Computed values

brownmillerite Fe₂Ca₂O₅ was studied in r²SCAN+U, where its average QTAIM atomic volume of Ca equals 11.7 Å³, its average QTAIM atomic volume of Fe equals 8.7 Å³ and its average QTAIM atomic volume of O equals 14.2 Å³.

Within r²SCAN+rVV10, C7H12AgBrN2O7S in P-1 is found to have an average QTAIM atomic volume of Br of 37.6 Å³.

KCdSb in Pnma was studied in r²SCAN+rVV10, where its average QTAIM atomic volume of K equals 21.2 Å³, its average QTAIM atomic volume of Cd equals 25.8 Å³ and its average QTAIM atomic volume of Sb equals 42.1 Å³.

Within r2SCAN, YPd3As2 in C2/m is found to have an average QTAIM atomic volume of Y of 15.7 Å³, an average QTAIM atomic volume of Pd of 17.8 Å³ and an average QTAIM atomic volume of As of 18.7 Å³.

RbK4CuO2Se in P4/mmm was studied in r²SCAN+rVV10, where its average QTAIM atomic volume of Rb equals 25.8 Å³, its average QTAIM atomic volume of K equals 22.6 Å³, its average QTAIM atomic volume of Cu equals 31.3 Å³, its average QTAIM atomic volume of O equals 17.5 Å³ and its average QTAIM atomic volume of Se equals 50.5 Å³.

Within r²SCAN+rVV10, LaScTe₃ (lanthanum scandium telluride) in Pnma is found to have an average QTAIM atomic volume of La of 23.5 Å³, an average QTAIM atomic volume of Sc of 11.6 Å³ and an average QTAIM atomic volume of Te of 38.6 Å³.

NbFeB4 in Pbam was studied in r2SCAN, where its average QTAIM atomic volume of Nb equals 11.4 Å³, its average QTAIM atomic volume of Fe equals 8.6 Å³ and its average QTAIM atomic volume of B equals 7.5 Å³.

Within r²SCAN+U, NiInB₂O₆ in P1̄ is found to have an average QTAIM atomic volume of Ni of 7.6 Å³, an average QTAIM atomic volume of In of 11.3 Å³, an average QTAIM atomic volume of B of 1.5 Å³ and an average QTAIM atomic volume of O of 12.0 Å³.